Simulation summary

r2SCAN gives CsPaGeO5 (space group C2/c, monoclinic) a r2SCAN Eg w/o SOC of 3.43 eV.